Computed values

crystal; space group; functional; formation energy from the elements [eV atom⁻¹]
Hf2N; I41/amd; r2SCAN; -1.32